Calculated properties

When electron transport in AgMgF3 in R-3c, no. 167 is calculated with HSE06 with spin–orbit coupling, the maximum power factor divided by relaxation time at room temperature is 2.9 ×10¹⁰ W/(m K² s), the maximum power factor divided by relaxation time at 600 K is 8.2 ×10¹⁰ W/(m K² s) and the maximum power factor divided by relaxation time at 900 K is 15 ×10¹⁰ W/(m K² s).